Simulation summary

| compound | symmetry | functional | cell volume (Z = 2) [Å³] | volume per atom [Å³] |
|---|---|---|---|---|
| Sn1 Te5 Zn4 | #44 | PBEsol | 609.8 | 30.49 |